Simulation summary

When Bi2SnSe4 [R-3m] is calculated with vdW-DF3-opt2, the unit cell volume (hexagonal axes) is 595.1 Å³ and the number of formula units Z is 3.
When IrBi2 [P2_1/c] is calculated with LDA, the cell volume V is 291.2 Å³ and the number of atoms in the cell is 12.
We ran r²SCAN+rVV10 on Tl3Cu2PaS6 [C2/m] and found that its conventional cell volume (24 atoms) is 567.4 Å³.
When SrFe2PdO5 [P4/mbm] is calculated with r2SCAN, the cell volume V (Z = 2) is 211.3 Å³.
We ran r2SCAN on MnAuZn6 [P4/mmm] and found that its unit cell volume (Z = 1) is 114.8 Å³.
When Re2I3Cl5 [P2/c] is calculated with r²SCAN+rVV10, the unit cell volume is 573.0 Å³ and the number of atoms in the cell is 20.
We ran PBEsol on CdTiO2S [P4/mmm] and found that its unit cell volume (5 atoms) is 72.26 Å³.
We ran BEEF-vdW on HfWN2 [P-6m2] and found that its unit cell volume (4 atoms) is 51.08 Å³.